Task: estimate the r²SCAN result for tetragonal MgPd$_{5}$In$_{4}$ intermetallic in No. 123.
Answer: shear modulus 34.7 GPa, Young's modulus 95.3 GPa, Poisson ratio 0.37, density 9.85 g/cm³, hydrostatic bulk modulus 127 GPa and universal anisotropy index 2.9